Simulation summary

r²SCAN run on Ba4Ir3O10 (space group Cmce) finished: bulk modulus divided by modulus of rigidity = 2.25, longitudinal sound velocity vL = 4.53 km s⁻¹, transverse sound velocity = 2.39 km s⁻¹, average elastic wave velocity vm = 2.68 km s⁻¹, θD = 323 K, glass limit of κ_lat = 0.85 W/mK
r²SCAN with HSE06 band edges run on fergusonite LuNbO4, cerium substituting for lutetium, in the growth regime where the defect forms most readily (remark: further charges may be stable) finished: defect formation enthalpy with the Fermi energy at midgap = -0.20 eV